Simulation summary

* CdSc<sub>2</sub>Se<sub>4</sub> (Fd-3m), Sc monovacancy, growth conditions giving the lowest defect formation energy: r2SCAN+rVV10 with HSE06 band edges (remark: further charges may be stable) defect formation energy at the valence band maximum (q = +3) 2.10 eV, defect formation energy at the valence band maximum (q = +2) 1.98 eV, defect formation energy at the valence band maximum (q = +1) 2.16 eV, defect formation energy at the valence band maximum (q = -1) 3.59 eV, defect formation energy at the valence band maximum (q = -2) 4.09 eV, defect formation energy at the valence band maximum (q = -3) 4.92 eV
* PdSeO<sub>3</sub> (palladium(II) selenite) (P2<sub>1</sub>/m), Cu interstitial, assuming phase equilibrium with the bulk decomposition products: r2SCAN+rVV10 with HSE06 band edges (remark: further charges may be stable) defect formation energy at the valence band maximum (q = +1) 0.47 eV
* ordered Mg<sub>0.5</sub>Cd<sub>0.5</sub>Se (P-4m2), Se-site F, growth conditions giving the lowest defect formation energy: r2SCAN+rVV10 with HSE06 band edges (remark: further charges may be stable) defect formation energy at the valence band maximum (q = +1) -0.07 eV, defect formation energy at the valence band maximum (q = -1) 3.75 eV
* ZnTa<sub>2</sub>O<sub>6</sub> (zinc tantalate) (Pbcn), Ta monovacancy, 4c position, (x, y, z) = (0, 0.78, 0.25), growth chemical potentials minimizing the defect's E<sub>form</sub>: r2SCAN with HSE06 band edges defect formation energy at the valence band maximum (q = +3) 4.27 eV, defect formation energy at the valence band maximum (q = +2) 5.30 eV, defect formation energy at the valence band maximum (q = 0) 7.57 eV, defect formation energy at the valence band maximum (q = -1) 9.19 eV, defect formation energy at the valence band maximum (q = -2) 11.03 eV, defect formation energy at the valence band maximum (q = -3) 12.78 eV
* CuInGeSe<sub>4</sub> (I-4), In monovacancy, growth conditions giving the lowest defect formation energy: r2SCAN+rVV10 with HSE06 band edges (remark: further charges may be stable) defect formation energy at the valence band maximum (q = 0) 2.88 eV, defect formation energy at the valence band maximum (q = -1) 2.95 eV, defect formation energy at the valence band maximum (q = -2) 3.67 eV, defect formation energy at the valence band maximum (q = -3) 4.69 eV
* Ca<sub>4</sub>Ta<sub>2</sub>O<sub>9</sub> (P2<sub>1</sub>/c), Ca-site Li, Wyckoff position 4e (0.38, 0.02, 0.07), at the chemical potential limit most favorable to the defect: r2SCAN with HSE06 band edges (remark: further charges may be stable) defect formation energy at the valence band maximum (q = +1) 1.05 eV, defect formation energy at the valence band maximum (q = 0) 1.53 eV, defect formation energy at the valence band maximum (q = -1) 2.78 eV
* CdS (cadmium monosulfide) (P6<sub>3</sub>mc), Cd-site Y, Wyck. 2a, frac. coords. 0 0 0, most defect-favoring growth limit: r2SCAN+rVV10 with HSE06 band edges defect formation energy at the valence band maximum (q = +1) -0.83 eV, defect formation energy at the valence band maximum (q = 0) 1.33 eV
* ordered Mg<sub>0.75</sub>Zn<sub>0.25</sub>O (P-43m), H interstitial, growth conditions giving the lowest defect formation energy: r2SCAN with HSE06 band edges defect formation energy at the valence band maximum (q = +1) -1.42 eV, defect formation energy at the valence band maximum (q = -1) 6.21 eV
* ordered Mg<sub>0.25</sub>Hg<sub>0.75</sub>Te (P-43m), Hg antisite on the Mg site, growth conditions giving the lowest defect formation energy: r2SCAN+rVV10 with HSE06 band edges (remark: Its formation energy is below zero at every Fermi level, so either the crystal takes up this defect in bulk, or a competing phase that would limit it isn't listed) defect formation energy at the valence band maximum (q = +2) 0.55 eV, defect formation energy at the valence band maximum (q = 0) -0.11 eV
* PdSe (P42/mbc), Pd vacancy, site 8h at 0.23 0.36 0, in the growth that favours it most: r2SCAN with HSE06 band edges defect formation energy at the valence band maximum (q = -1) 1.95 eV, defect formation energy at the valence band maximum (q = -2) 3.06 eV
* Sr2Al2O5 (Ima2), interstitial O, in the growth that favours it most: r2SCAN with HSE06 band edges (remark: further charges may be stable) defect formation energy at the valence band maximum (q = -1) 1.88 eV, defect formation energy at the valence band maximum (q = -2) 3.46 eV
* ZnSnSb2 (I-42d), Nb on Sn's site, in the growth that favours it most: r2SCAN+rVV10 with HSE06 band edges defect formation energy at the valence band maximum (q = +1) 2.60 eV, defect formation energy at the valence band maximum (q = 0) 2.38 eV, defect formation energy at the valence band maximum (q = -1) 2.58 eV, defect formation energy at the valence band maximum (q = -2) 3.81 eV
* ScSbSe3 (R3m), Mg on Sc's site, in the growth that favours it most: r2SCAN+rVV10 with HSE06 band edges defect formation energy at the valence band maximum (q = 0) 0.41 eV, defect formation energy at the valence band maximum (q = -1) 0.41 eV
* Bi2AsS2 (C2/m), interstitial H, in the growth that favours it most: r2SCAN+rVV10 with HSE06 band edges defect formation energy at the valence band maximum (q = +1) 0.82 eV, defect formation energy at the valence band maximum (q = 0) 1.49 eV, defect formation energy at the valence band maximum (q = -1) 2.53 eV
* Li<sub>2</sub>MgBr<sub>4</sub> (Cmmm), Br-site Se, 4j site at (0, 0.26, 0.5), most favorable growth conditions for the defect: r2SCAN with HSE06 band edges defect formation energy at the valence band maximum (q = +3) -1.53 eV, defect formation energy at the valence band maximum (q = +2) -0.51 eV, defect formation energy at the valence band maximum (q = +1) 0.14 eV, defect formation energy at the valence band maximum (q = 0) 1.52 eV, defect formation energy at the valence band maximum (q = -1) 3.50 eV
* HgZn<sub>2</sub>Se<sub>3</sub> (Cc), Zn-site Li, Wyck. 4a, frac. coords. 0.0 0.25 0.51, most defect-favoring growth limit: r2SCAN+rVV10 with HSE06 band edges defect formation energy at the valence band maximum (q = +1) 1.33 eV, defect formation energy at the valence band maximum (q = 0) 0.85 eV, defect formation energy at the valence band maximum (q = -1) 0.89 eV